Simulation summary

When YGG (Y₃Ga₅O₁₂) is calculated with r²SCAN, the compression modulus is 176 GPa. Measurements on it find a bulk modulus of 175 GPa (garnet, single crystal, from measured elastic constants, Brillouin scattering).
When a (312)-oriented Sc₂Hf₂ZrGe₃ surface (space group Cmcm) is calculated with r²SCAN, the surface energy σ is 1.61 J/m².
We ran BLYP on NiAgIn₄ (space group P4/mmm) and found that its average volume per atom is 25.1 Å3/atom.
We ran r²SCAN on V2Ni6Pt (space group C2/m) and found that its V 3d partial density of states at the Fermi level per eV per V atom is 0.95, its Ni 3d partial density of states at the Fermi level per eV per Ni atom is 0.72 and its Pt 5d partial density of states at the Fermi level per eV per Pt atom is 0.37.
We ran r2SCAN+U+rVV10 on Tl2LaMnBr8 (space group P-1) and found that its hull distance is 113 meV/atom, its density is 5.34 g/cm³ and its SOC-corrected formation energy is -1.287 eV per atom.
We ran r²SCAN on LaRhPdGa₂ (space group I4̄m2) and found that its bulk resistivity times mean free path along the axis where the product is largest is 18.5 ×10⁻¹⁶ Ω m².
We ran r2SCAN+rVV10 on InSb₂ (space group P4/mmm) and found that its average volume per atom is 28.7 Å3/atom.
We ran r2SCAN+rVV10 on GeNbTe6 (space group C2/m) and found that its E_exf per unit area is 22.37 meV Å⁻².
When La₂TaIr₃Si₄ (space group P4̄m2) is calculated with r²SCAN, the electronic DOS at the Fermi energy is 0.64 per eV per atom.
We ran vdW-DF2 on TiWSi (space group I4mm) and found that its formation enthalpy is -0.15 eV per atom.
We ran r²SCAN on MnAl5 (space group P-62m) (+0.5% biaxial strain in the (0001) plane) and found that its a-axis length is 4.681 Å, its c lattice constant is 4.475 Å, its density is 3.713 g/cm³, its mean nearest-neighbour (NN) spacing is 2.626 Å, its shortest bond length from Mn to its first coordination sphere is 2.681 Å and its largest Mn–ligand distance in the first coordination shell is 2.702 Å.
We ran r2SCAN with HSE06's shift on non-crystalline Ge₀.₄₅Se₀.₂₉Te₀.₁₅Sb₀.₁₁ (remark: a learned potential made the glass) and found that its refractive index (1550 nm) is 4.426.
We ran r²SCAN on Sr₂PtSi₃ (space group P6/mmm) and found that its wavelength at the reflectance minimum is 650 nm and its R at the reflectance dip is 33 %.
When K₃Sc₂NpTe₆ (space group C2/m) is calculated with r2SCAN+rVV10, the electron effective mass m_n* (density of states) is 1.4 m₀, the electron effective density of states (Nc) at 300 K is 4e+19 cm⁻³, the gap to the next-higher conduction band in the same spin channel is 0.02 eV, the m_h is 1.1 m₀, the valence-band density-of-states effective mass is 1.2 m₀ and the N_V (300 K) is 3.3e+19 cm⁻³.
We ran r2SCAN+rVV10 on La₃AgSnSe₇ (space group P6₃) (600 K) and found that its lattice thermal conductivity along the a axis is 0.61 W/m·K, its LTC along the b-axis is 0.61 W/m·K and its lattice thermal conductivity along the c axis is 0.77 W/m·K.
When Sr2CuZn7 (space group P-4m2) is calculated with r²SCAN, the free-carrier plasma frequency is 5.31 eV, the Fermi-surface rms average of v_F is 6.66 ×10⁵ m/s, the resistivity–mean free path product (ρλ) is 12.5 ×10⁻¹⁶ Ω m², the lowest Drude plasma frequency is 4.62 eV, the ω_p,max is 5.62 eV and the best-axis ρλ is 10.7 ×10⁻¹⁶ Ω m².
When NbNi₁₄Al (space group P4/mmm) is calculated with r²SCAN, the electronic DOS at the Fermi energy is 1.03 per eV per atom.
When MgScGaTiO₆ (space group R3) is calculated with HSE06, the calculated E_g is 5.29 eV.
We ran r²SCAN on CuSeS (space group P213) and found that its formation enthalpy is -0.14 eV per atom.
We ran r²SCAN on Ba₂SrAl₂Si₂ (space group Immm) and found that its compression modulus is 37 GPa.
When indium on the germanium site (InGe) in orthorhombic Ru₂Ge₃ (Wyckoff 8d, x = 0.13, y = 0.4, z = 0.4) is calculated with r2SCAN with HSE06 band edges, the charge-state transition level (0/-1) referenced to the VBM is 0.00 eV and the charge-state transition level (0/-1) under the CBM is 0.87 eV.
When K5ThF9 (space group Cmc21) is calculated with r²SCAN, the square root of the per-axis mean-square displacement (MSD) of K at 298 K is 0.144 Å, the square root of the per-axis mean-square displacement (MSD) of Th at 298 K is 0.098 Å and the square root of the per-axis mean-square displacement (MSD) of F at 298 K is 0.163 Å.
We ran r²SCAN on Na₄RuN₃ (space group Cc) and found that its effective mass of holes in the b direction is 6.8 m₀ and its m_h* (12° from a) is 40 m₀.
We ran r²SCAN on FrScO₂ (space group Pna2₁) and found that its electron effective mass m_n* (density of states) is 0.33 m₀, its electron effective density of states (Nc) at 300 K is 4.9e+18 cm⁻³, its ΔE to next CB is 1.35 eV, its m_h is 2.8 m₀, its valence-band density-of-states effective mass is 4.5 m₀ and its N_V (300 K) is 2.4e+20 cm⁻³.